{"formula": "monoclinic V2Mo2O11", "sg": "C2/m, monoclinic", "xc": "r²SCAN+rVV10", "unit cell volume [Å³]": 396.6, "number of formula units Z": 2}
{"formula": "orthorhombic TiCoPt", "sg": "Cmcm, orthorhombic", "xc": "r²SCAN", "cell volume (12 atoms) [Å³]": 165.0}
{"formula": "La5Cu2Bi", "sg": "I4/mcm", "xc": "r²SCAN", "unit-cell volume [Å³]": 961.9, "number of atoms in the cell": 32, "volume per atom [Å³]": 30.06}
{"formula": "rhombohedral LiCoSe2", "sg": "R-3m, rhombohedral", "xc": "GGA-PBEsol", "cell volume V (hexagonal axes, Z = 3) [Å³]": 196.5}